Simulation summary

r²SCAN gives Ag₂CdSnTe₄ in Pc a calculated density of 5.84 g/cm3, a signed distance to the hull of all other phases (positive above) of -6 meV per atom and a cohesive energy of 2.66 eV per atom. r²SCAN+rVV10 gives amorphous TiO₂-La₂O₃ (molar ratio 85.7:14.3) (remark: a learned potential made the glass) a mass density (ρ) of 4.648 g/cm3, a Young's modulus of 98.757 GPa, an avg. CN of cations of 6.135, an average bond distance of 2.127 Å and a ΔE_f of -3.460 eV per atom. r²SCAN gives Mg4GeP4 in P-43m a calculated density of 2.48 g/cm3, a signed distance to the hull of all other phases (positive above) of 304 meV per atom, a cohesive energy of 3.03 eV per atom and a total DOS at the Fermi energy of 0.19 per eV per atom. r²SCAN+U predicts that Sr2VO4 in Pna21 has a calculated density of 4.67 g/cm3. r²SCAN+rVV10 predicts that InSb2Te in P4/mmm has a calculated density of 6.91 g/cm3, a signed distance to the hull of all other phases (positive above) of 74 meV per atom, a cohesive energy of 2.83 eV per atom and a total DOS at the Fermi energy of 0.48 per eV per atom. r²SCAN+rVV10 gives amorphous Ta₂O₅-HfO₂-ZrO₂ (molar ratio 50.4:40.6:9) (remark: a learned potential made the glass) a mass density (ρ) of 8.012 g/cm3, a Young's modulus of 108.154 GPa, an avg. CN of cations of 5.983, an average bond distance of 2.020 Å and a ΔE_f of -3.231 eV per atom. rev-vdW-DF2 predicts that InB₃N₄ in Cm has a calculated density of 4.117 g/cm3, an average distance from each atom to its closest neighbor of 1.544 Å, a length of lattice vector a of 6.589 Å, a b-axis lattice constant of 2.639 Å, a unit-cell edge length c of 9.706 Å and an interaxial angle β in the conventional cell of 103.7 deg. HSE06 predicts that KMgCoFe3O8 in P3 has a calculated density of 3.90 g/cm3.